Computed values

Y₄GeAsSe₂ (P2/m, No. 10) was studied in DFT-PBEsol, where its mean distance d_avg of the 6 nearest atoms from the Y site equals 2.876 Å.